r²SCAN+U gives CrUO4 in Pbcn (at 600 K) a lattice thermal conductivity along the a axis within a single 100 nm grain of 4.6 W/m-K, a b-axis κph within one 100 nm crystallite of 2.5 W/m-K and a grain-interior phonon thermal conductivity parallel to c at 100 nm grain size of 4.2 W/m-K.

DFT-r2SCAN gives Ac2 H4 S2 Sr1 in I4/mmm, tetragonal (for T = 300 K) a lattice thermal conductivity along the a axis within a single 100 nm grain of 6.0 W/m-K, a b-axis κph within one 100 nm crystallite of 6.0 W/m-K and a grain-interior phonon thermal conductivity parallel to c at 100 nm grain size of 2.2 W/m-K.

DFT-r2SCAN predicts that As1 La1 O2 Ti1 in Cmcm, orthorhombic (for T = 600 K) (remark: metallic, and in good metals electrons carry most of the heat; the lattice part leaves out scattering by electrons, so may be too high) has a lattice thermal conductivity along the a axis within a single 100 nm grain of 3.0 W/m-K, a b-axis κph within one 100 nm crystallite of 2.5 W/m-K and a grain-interior phonon thermal conductivity parallel to c at 100 nm grain size of 2.7 W/m-K.

r²SCAN+rVV10 gives hexagonal LaBr₃ in P6₃/m, hexagonal (for T = 600 K) a lattice thermal conductivity along the a axis within a single 100 nm grain of 0.66 W/m-K, a b-axis κph within one 100 nm crystallite of 0.66 W/m-K and a grain-interior phonon thermal conductivity parallel to c at 100 nm grain size of 1.3 W/m-K.

r²SCAN+U gives Ti2V4O9 in P-3c1 (at 600 K) a lattice thermal conductivity along the a axis within a single 100 nm grain of 5.3 W/m-K, a b-axis κph within one 100 nm crystallite of 5.3 W/m-K and a grain-interior phonon thermal conductivity parallel to c at 100 nm grain size of 4.8 W/m-K.

r²SCAN+U predicts that MgMn3O7 in R-3 (at 600 K) has a lattice thermal conductivity along the a axis within a single 100 nm grain of 13 W/m-K, a b-axis κph within one 100 nm crystallite of 13 W/m-K and a grain-interior phonon thermal conductivity parallel to c at 100 nm grain size of 2.7 W/m-K.

DFT-r2SCAN gives Zr3Pd4Bi4 in I-42m (at 600 K) a lattice thermal conductivity along the a axis within a single 100 nm grain of 1.8 W/m-K, a b-axis κph within one 100 nm crystallite of 1.8 W/m-K and a grain-interior phonon thermal conductivity parallel to c at 100 nm grain size of 1.6 W/m-K.

r²SCAN+U predicts that strontium iron niobium oxide (Sr₄FeNbO₈) in Cmmm, orthorhombic (for T = 300 K) has a lattice thermal conductivity along the a axis within a single 100 nm grain of 2.2 W/m-K, a b-axis κph within one 100 nm crystallite of 1.6 W/m-K and a grain-interior phonon thermal conductivity parallel to c at 100 nm grain size of 2.2 W/m-K.

r²SCAN+rVV10 gives La4 N2 Te3 in Pnma, orthorhombic (for T = 600 K) a lattice thermal conductivity along the a axis within a single 100 nm grain of 0.58 W/m-K, a b-axis κph within one 100 nm crystallite of 1.1 W/m-K and a grain-interior phonon thermal conductivity parallel to c at 100 nm grain size of 0.63 W/m-K.

DFT-r2SCAN gives O1 S2 Sm2 in P2₁/c, monoclinic (for T = 600 K) a lattice thermal conductivity along the a axis within a single 100 nm grain of 1.3 W/m-K, a b-axis κph within one 100 nm crystallite of 1.7 W/m-K and a grain-interior phonon thermal conductivity parallel to c at 100 nm grain size of 1.5 W/m-K.

r²SCAN+rVV10 predicts that bismuth scandium selenide (BiScSe₃) in R3m, rhombohedral (for T = 600 K) has a lattice thermal conductivity along the a axis within a single 100 nm grain of 1.6 W/m-K, a b-axis κph within one 100 nm crystallite of 1.6 W/m-K and a grain-interior phonon thermal conductivity parallel to c at 100 nm grain size of 0.35 W/m-K.

DFT-r2SCAN predicts that lithium oxide (Li₂O₂) in P6̄m2, hexagonal (for T = 300 K) has a lattice thermal conductivity along the a axis within a single 100 nm grain of 4.6 W/m-K, a b-axis κph within one 100 nm crystallite of 4.6 W/m-K and a grain-interior phonon thermal conductivity parallel to c at 100 nm grain size of 8.2 W/m-K.